First-principles data

formula & symmetry & method & result \\
\hline
tetragonal potassium hyperoxide & - & HSEsol & cell volume (Z = 2) 100.1 Å³; volume per atom 16.69 Å³ \\
PtTa2Si2 & #71 & PBEsol & cell volume (Z = 2) 149.8 Å³; volume per atom 14.98 Å³ \\
carobbiite (potassium fluoride) & - & r²SCAN & cell volume 150.0 Å³; number of atoms in the cell 8; volume per atom 18.75 Å³ \\
OsMo2Ta3 & #65 & r²SCAN & cell volume (12 atoms) 196.4 Å³ \\
InAlPI & P4mm & rev-vdW-DF2 & cell volume (Z = 1) 108.5 Å³ \\
AgTaTi2 & #123 & r²SCAN & cell volume 69.84 Å³; number of formula units Z 1; volume per atom 17.46 Å³ \\
Ga2InAlO6 & #146 & PBEsol & cell volume (hexagonal axes) 306.9 Å³; number of formula units Z 3 \\
AlGa2N3 & #44 & LDA & cell volume (12 atoms) 130.3 Å³; volume per atom 10.86 Å³ \\
CsCl-type rhodium aluminide & - & PBE & cell volume (2 atoms) 27.05 Å³ \\
U2ClF6 & C2/m & r2SCAN+U & cell volume 288.0 Å³; number of atoms in the cell 18; volume per atom 16.00 Å³ \\
ZnCdTe2 & #115 & r²SCAN & cell volume 127.1 Å³; number of formula units Z 1; volume per atom 31.78 Å³ \\
ordered Hf0.75Ti0.25 & #123 & PBE & cell volume 84.64 Å³; number of atoms in the cell 4 \\
HgBi2O2S2 & #12 & r2SCAN+D4 & cell volume (Z = 2) 290.2 Å³ \\
HgPb4Se2Te3 & #160 & rev-vdW-DF2 & cell volume (hexagonal axes) 933.3 Å³; number of formula units Z 3; volume per atom 31.11 Å³ \\
Ti2TaC2N & #156 & MACE-MPA-0 (machine-learned potential) & cell volume 62.05 Å³; number of formula units Z 1 \\
Na2HfCl6 (sodium hexachlorohafnate) & #162 & r2SCAN+rVV10 & cell volume 233.1 Å³; number of formula units Z 1 \\
Mo2Nb6Hf & #12 & r²SCAN & cell volume 320.8 Å³; number of atoms in the cell 18; volume per atom 17.82 Å³ \\
CrPdF6 & #148 & r2SCAN+U & cell volume (hexagonal axes, Z = 3) 287.3 Å³ \\
GaAlCuLiSe4 & #82 & PBEsol+U & cell volume 351.3 Å³; number of formula units Z 2 \\
Al3Cu3Ni2 & #189 & PBEsol & cell volume (Z = 1) 98.01 Å³ \\
Ta2MnAl3 & Cmcm & r²SCAN & cell volume 365.3 Å³; number of formula units Z 4 \\
NbTi4Te8 & #8 & r2SCAN+rVV10 & cell volume 672.4 Å³; number of formula units Z 2 \\
L12 Al3Tm & - & r²SCAN & cell volume 73.80 Å³; number of atoms in the cell 4 \\
ordered Sr0.5Ca0.5Mg2GaSn & #38 & PBEsol & cell volume 494.4 Å³; number of atoms in the cell 20 \\